Simulation summary

tetragonal FeAl intermetallic (P4/mmm)
functional: DFT-r2SCAN
volume of the unit cell: 25.56 Å³
number of atoms in the cell: 2